Sc$_{3}$Zr (P$\bar{6}$m2, hexagonal), point defect Nb$_{\mathrm{Zr}}$, 1 in 9
functional: vdW-DF2
remark: doubtful: it includes the strain energy of another functional's geometry
substitution energy: 0.39 eV